Calculated properties

Q: What does r2SCAN give for MgZnLa4N4 (space group #65)?
A: The cell volume V (20 atoms) is 374.2 Å³ and the volume per atom is 18.71 Å³.